Computed values

- Li3Ti3Nb5Co8Si8 [Amm2]: r²SCAN net magnetic moment 0.00 μB per formula unit
- Zn2AuInTe4 [I-42m]: r2SCAN+rVV10 net magnetic moment 0.00 μB per formula unit
- Gd3Lu5O12 [R-3]: r²SCAN (remark: the magnetic order is undecided) net magnetic moment 0.00 μB per formula unit
- KTlIn2Se4 [P4/mcc]: r2SCAN+rVV10 net magnetic moment 0.00 μB per formula unit
- Ru3Co [Pmm2]: LDA net magnetic moment 0.00 μB per formula unit
- Zr5NbN5H2 [P3m1]: r²SCAN net magnetic moment 0.00 μB per formula unit
- Ru4CoNi3 [Imm2]: r²SCAN (remark: another spin order may be lower) net magnetic moment 1.51 μB per formula unit
- LiSrAs [P63/mmc]: r²SCAN net magnetic moment 0.00 μB per formula unit
- PdZrSe2S2 [P-3m1]: r2SCAN+rVV10 net magnetic moment 0.00 μB per formula unit
- Sb2CrO2S3 [I4/mmm]: HISS (remark: another spin order may be lower) net magnetic moment 2.19 μB per formula unit
- MgV2Cl6 [C2/m]: r2SCAN+D3(BJ) (remark: not the ground state) net magnetic moment 6.00 μB per formula unit
- LiAcMg7Zn15N16 [P3m1]: r2SCANh net magnetic moment 0.00 μB per formula unit
- CuScSnS3 [Cmc21]: HSE net magnetic moment 0.00 μB per formula unit
- Mg3Fe4V6O24 [P1]: r2SCAN+U net magnetic moment 0.00 μB per formula unit
- Sr5Bi6NiO12Br6 [Amm2]: r2SCAN+rVV10 net magnetic moment 0.00 μB per formula unit
- NbV3O8 [C222]: GGA-PBEsol (remark: another spin order may be lower) net magnetic moment 3.97 μB per formula unit
- Sr2UF8 [I4/mmm]: r2SCAN+rVV10 net magnetic moment 2.00 μB per formula unit
- Cd2MnNbO6 [C2]: HSE (remark: not the ground state) net magnetic moment 4.0 μB per formula unit
- Rb3CaH5 [P4/mmm]: r²SCAN net magnetic moment 0.00 μB per formula unit
- Al4SiC4 [P63mc]: r²SCAN net magnetic moment 0.00 μB per formula unit
- Ti8MnCu3 [P4/mmm]: r²SCAN (remark: the magnetic order is undecided) net magnetic moment 3.03 μB per formula unit
- Bi2Cd2Mn3In4Te8 [Pmm2]: r2SCAN+rVV10 net magnetic moment 5.00 μB per formula unit
- BaNdO(BO3) [Amm2]: r²SCAN (remark: 4f moments left out) net magnetic moment 0.00 μB per formula unit
- Ti3Mn2Rh [P4/mmm]: r²SCAN net magnetic moment 0.65 μB per formula unit
- BiRuO4 [C2/c]: HSE net magnetic moment 0.00 μB per formula unit
- Li2RhCdSn [R3m]: r2SCAN+rVV10 net magnetic moment 0.00 μB per formula unit
- Cu3Co [Fm-3m]: GGA-PBEsol (remark: not the ground state) net magnetic moment 1.34 μB per formula unit
- FeGa31Sb24As8 [Cm]: r2SCAN+rVV10 net magnetic moment 0.00 μB per formula unit
- hexagonal MnCoGe: GGA-PBEsol net magnetic moment 2.79 μB per formula unit
- SrLaN4 [C2]: r²SCAN net magnetic moment 0.00 μB per formula unit
- Sr2MnPdSi [Cmcm]: r²SCAN net magnetic moment 0.00 μB per formula unit
- NaGaSn7 [P31]: r2SCAN+rVV10 net magnetic moment 0.00 μB per formula unit